Simulation summary

[r²SCAN] SbSiTe3 (space group R-3, rhombohedral): electronic part of the relative permittivity at the r²SCAN level = 13.73
[r²SCAN] Tl2HgGeTe4 (space group I-42m, tetragonal): electronic part of the relative permittivity at the r²SCAN level = 14.04
[r²SCAN] chalcopyrite AgAlSe2 (space group I-42d): electronic part of the relative permittivity at the r²SCAN level = 6.10
[r²SCAN] CuInSeS (space group I212121, orthorhombic): electronic part of the relative permittivity at the r²SCAN level = 10.74